First-principles data

Sc₃Ni₂Au [No. 123] / r²SCAN / density of states at the Fermi level with spin-orbit coupling: 0.66 per eV per atom
Ba₅PtAg₂O [No. 36] / r²SCAN / density of states at the Fermi level with spin-orbit coupling: 0.53 per eV per atom
FeIn₂TeO₈ [No. 65] / r2SCAN+U / density of states at the Fermi level with spin-orbit coupling: 0.11 per eV per atom
Sr₃La₂Pt₄Zn₂ [No. 164] / r2SCAN+rVV10 / density of states at the Fermi level with spin-orbit coupling: 0.47 per eV per atom